r2SCAN with HSE06 band edges predicts that WSi₂/GaN(000-1) (remark: this method failed its lab check) has a φBn of -0.19 eV and a φBp of 3.34 eV.

r2SCAN meta-GGA gives CaLa8Ru27Si17C (Amm2) a mass density of 8.18 g/cm³, an E_compound − E_competing phases of 115 meV/atom, a cohesive energy per atom of 6.01 eV atom⁻¹ and a Fermi-level density of states of 0.39 per eV per atom.

r2SCAN meta-GGA predicts that rhombohedral Ba1 Cu1 Pt2 Zn4 (No. 166) has an imaginary dielectric function ε2 (interband only) at 3 eV of 5.8 and an imaginary dielectric function ε2 (interband only) at 5 eV of 4.7.

r2SCAN+U+rVV10 gives monoclinic F3 Ni1 (No. 10) a volume of 13.2 Å3/atom.

DFT-LDA gives rhombohedral Cu1 Ge1 P1 Se1 (No. 160) an average DOS within approximately ±0.2 eV of the Fermi level of 0.189 states/eV per atom and a Fermi-surface average of vF of 4.114 10⁵ m/s.

r2SCAN+U predicts that monoclinic Ni1 O12 P4 Zn1 (No. 15) has a largest local spin moment inside an integration sphere of 1.74 μB, an avg. spin splitting (VBM − 1 eV to VBM) of 0.021 eV, a splitting between spin-up and spin-down bands averaged over the bottom 1 eV of empty states of 0.005 eV and an E(best non-AM order) − E(best AM order) of 0.0 meV per magnetic atom.

r2SCAN+U+rVV10 gives monoclinic Cu2 Mo1 O7 Se1 (No. 14) a Neel temperature of 16 K, a mean-field critical temperature of 30 K, a paramagnetic Curie–Weiss temperature of -26 K, a magnon bandwidth of 19 meV, a maximum magnon velocity of 9.6 km s⁻¹ and a spin-wave velocity along the slowest direction of 0.80 km s⁻¹.

r2SCAN meta-GGA predicts that NiAgAl5 (R3m) has a volume of 15.2 Å3/atom.

r2SCAN+rVV10 predicts that ScCl3·6H2O (P21/c) has an electron effective mass me* along the b direction of 31 m_0 and an effective electron mass at 21° to the a* axis of 42 m_0.

HSE06 hybrid DFT gives MgBe2N2 (P-3m1) a calculated band-gap energy of 5.40 eV.

GGA-PBEsol gives monoclinic Ba1 S3 Sn1 (No. 12) a lowest optical phonon frequency at Γ (imaginary shown as negative) of 45.81 1/cm.

r2SCAN meta-GGA gives orthorhombic Al3 Ga3 Y2 (No. 47) a 3p orbital population per Al atom (occupied states) of 1.9 and an EF-referenced center of mass of the occupied Al 3p partial DOS of -3.37 eV.